| Formula | Symmetry | System | Theory | Remark | Result |
|---|---|---|---|---|---|
| delafossite CuRhO2 | - | point defect C(O) | r2SCAN with HSE06 band edges | - | no. of unpaired e⁻ (charge 0) 0.00; no. of unpaired e⁻ (charge -1) 1; no. of unpaired e⁻ (charge -2) 0.00 |
| AgSnO(AsO4) | C2/c, #15 | point defect Vac(As) | r2SCAN with HSE06 band edges | further charges may be stable | no. of unpaired e⁻ (charge 0) 1; no. of unpaired e⁻ (charge -2) 1 |
| Sr3AlP3 | Cmce, #64 | point defect Fe(Al) | r2SCAN+rVV10 with HSE06 band edges | - | no. of unpaired e⁻ (charge +2) 3; no. of unpaired e⁻ (charge +1) 4; no. of unpaired e⁻ (charge 0) 5; no. of unpaired e⁻ (charge -1) 4 |
| Sr4SbAsO | I4mm, #107 | point defect N(O) | r2SCAN+rVV10 with HSE06 band edges | further charges may be stable | no. of unpaired e⁻ (charge 0) 1; no. of unpaired e⁻ (charge -1) 0.00 |
| barium tellurite | P21/m, #11 | point defect Ba(i) | r2SCAN with HSE06 band edges | further charges may be stable | no. of unpaired e⁻ (charge +2) 0.00; no. of unpaired e⁻ (charge +1) 1 |
| AgNb3O8 | Ibam, #72 | point defect Nb(Ag) | r2SCAN with HSE06 band edges | further charges may be stable | no. of unpaired e⁻ (charge +4) 0.00; no. of unpaired e⁻ (charge +3) 1 |
| C3H4BN2Cl3 | P-1, #2 | point defect Vac(H), Wyckoff position 2i (0.45, 0.73, 0.86) | r2SCAN+rVV10 with HSE06 band edges | further charges may be stable | no. of unpaired e⁻ (charge +1) 0.00; no. of unpaired e⁻ (charge 0) 1; no. of unpaired e⁻ (charge -1) 0.00 |
| rhombohedral yttrium oxyfluoride | - | point defect O(i) | r2SCAN with HSE06 band edges | - | no. of unpaired e⁻ (charge +2) 0.00; no. of unpaired e⁻ (charge +1) 1; no. of unpaired e⁻ (charge 0) 0.00; no. of unpaired e⁻ (charge -1) 1; no. of unpaired e⁻ (charge -2) 0.00 |
| RbTmO2 | R-3m | N on O's site | r2SCAN with HSE06 band edges | - | no. of unpaired e⁻ (charge +2) 1; no. of unpaired e⁻ (charge +1) 2; no. of unpaired e⁻ (charge 0) 1; no. of unpaired e⁻ (charge -1) 0.00 |
| Rh2O3 | Pbcn | interstitial Cu | r2SCAN with HSE06 band edges | - | no. of unpaired e⁻ (charge +3) 2 |
| half-Heusler TiPtGe | F-43m, #216 | point defect Vac(Ti) | r2SCAN with HSE06 band edges | - | no. of unpaired e⁻ (charge -4) 0.00 |
| lithium oxide | Pnma, #62 | point defect N(O) | r2SCAN with HSE06 band edges | - | no. of unpaired e⁻ (charge +2) 1; no. of unpaired e⁻ (charge +1) 2; no. of unpaired e⁻ (charge 0) 1; no. of unpaired e⁻ (charge -1) 0.00 |
| BaAl4O7 | Pnma, #62 | point defect Mg(Al), on the 8d position, fractional coordinates 0.16, 0.0, 0.8 | r2SCAN with HSE06 band edges | further charges may be stable | no. of unpaired e⁻ (charge 0) 1; no. of unpaired e⁻ (charge -1) 0.00 |
| BaSn2O3 | C2/c, #15 | point defect Sb(Sn) | r2SCAN with HSE06 band edges | further charges may be stable | no. of unpaired e⁻ (charge +1) 0.00; no. of unpaired e⁻ (charge 0) 1 |
| bixbyite indium(III) oxide | - | point defect F(i) | r2SCAN with HSE06 band edges | further charges may be stable | no. of unpaired e⁻ (charge 0) 1; no. of unpaired e⁻ (charge -1) 0.00 |
| Na2PtSe2 | Cmc21, #36 | point defect Pt(Na), 4a site at (0, 0.06, 0) | r2SCAN with HSE06 band edges | - | no. of unpaired e⁻ (charge +1) 0.00; no. of unpaired e⁻ (charge 0) 1; no. of unpaired e⁻ (charge -1) 0.00 |
| InGaAlSb3 | Imm2, #44 | point defect Vac(In) | r2SCAN+rVV10 with HSE06 band edges | further charges may be stable | no. of unpaired e⁻ (charge +1) 0.00; no. of unpaired e⁻ (charge -2) 1; no. of unpaired e⁻ (charge -3) 0.00 |
| CsCdP3O9 | Pnma, #62 | point defect Vac(Cd) | r2SCAN with HSE06 band edges | further charges may be stable | no. of unpaired e⁻ (charge 0) 2; no. of unpaired e⁻ (charge -1) 1; no. of unpaired e⁻ (charge -2) 0.00 |
| La3ZnGaSe7 | P63 | Zn vacancy | r2SCAN+rVV10 with HSE06 band edges | - | no. of unpaired e⁻ (charge +2) 0.00; no. of unpaired e⁻ (charge +1) 1; no. of unpaired e⁻ (charge 0) 0.00; no. of unpaired e⁻ (charge -1) 1; no. of unpaired e⁻ (charge -2) 0.00 |